Calculated properties

r²SCAN+U run on orthorhombic Li2MnBr4 (Cmmm, orthorhombic) finished: hull distance = 3 meV atom⁻¹, density = 3.85 g/cm^3
r²SCAN+rVV10 run on rhombohedral Cs2K2CdSb2 (R-3m, rhombohedral) finished: hull distance = 32 meV atom⁻¹, cohesion energy = 2.01 eV per atom, density = 3.36 g/cm^3, formation energy per atom including spin-orbit coupling = -0.538 eV per atom
r2SCAN run on orthorhombic Cu2FeSiS4 (Pmn21, orthorhombic) finished: hull distance = 0.0 meV atom⁻¹, cohesion energy = 4.19 eV per atom, density = 3.94 g/cm^3 [experiment: density = 3.85 g/cm³ (orthorhombic, calculated from X-ray cell)]
r²SCAN+U run on orthorhombic MgV2O5 (Cmcm, orthorhombic) finished: hull distance = 20 meV atom⁻¹, density = 3.39 g/cm^3
r²SCAN+U+rVV10 run on TlPbCrCl6 (P312) finished: hull distance = 78 meV atom⁻¹, density = 4.21 g/cm^3, formation energy per atom including spin-orbit coupling = -1.243 eV per atom
r2SCAN run on monoclinic MgTe3O8 (C2/c, monoclinic) finished: hull distance = 50 meV atom⁻¹, cohesion energy = 3.97 eV per atom, density = 5.96 g/cm^3, formation energy per atom including spin-orbit coupling = -1.349 eV per atom
r²SCAN+rVV10 run on triclinic C14H7F4NO (P-1, triclinic) finished: hull distance = 354 meV atom⁻¹, cohesion energy = 5.35 eV per atom, density = 1.79 g/cm^3
r²SCAN+U run on TlPbUBr6 (P-31c) finished: hull distance = 29 meV atom⁻¹, density = 5.19 g/cm^3
r²SCAN+rVV10 run on Tl2HgGeTe4 (I-42m) finished: hull distance = 0.0 meV atom⁻¹, cohesion energy = 2.68 eV per atom, density = 7.84 g/cm^3, formation energy per atom including spin-orbit coupling = -0.210 eV per atom
r2SCAN run on cubic SrTiF6 (Fm-3m, cubic) finished: hull distance = 14 meV atom⁻¹, cohesion energy = 5.38 eV per atom, density = 2.63 g/cm^3
r2SCAN run on beta-CdC2O4 finished: hull distance = 86 meV atom⁻¹, cohesion energy = 5.23 eV per atom, density = 4.03 g/cm^3
r²SCAN+rVV10 run on trigonal Rb3Cu2MgBr9 (P-3m1, trigonal) finished: hull distance = 43 meV atom⁻¹, cohesion energy = 3.01 eV per atom, density = 4.49 g/cm^3
r²SCAN+rVV10 run on triclinic C16H32N8O4PtS4 (P-1, triclinic) finished: hull distance = 168 meV atom⁻¹, cohesion energy = 4.35 eV per atom, density = 1.96 g/cm^3, formation energy per atom including spin-orbit coupling = -0.249 eV per atom
r²SCAN+rVV10 run on monoclinic SrLaAuTe3 (P21/m, monoclinic) finished: hull distance = 71 meV atom⁻¹, cohesion energy = 4.35 eV per atom, density = 6.72 g/cm^3, formation energy per atom including spin-orbit coupling = -1.420 eV per atom
r²SCAN+rVV10 run on monoclinic Ba2Ag2TeSe2 (C2/m, monoclinic) finished: hull distance = 108 meV atom⁻¹, cohesion energy = 3.97 eV per atom, density = 5.81 g/cm^3, formation energy per atom including spin-orbit coupling = -1.293 eV per atom
r²SCAN+rVV10 run on rhombohedral Rb4PtP2 (R-3m, rhombohedral) finished: hull distance = 29 meV atom⁻¹, cohesion energy = 2.83 eV per atom, density = 3.86 g/cm^3, formation energy per atom including spin-orbit coupling = -0.460 eV per atom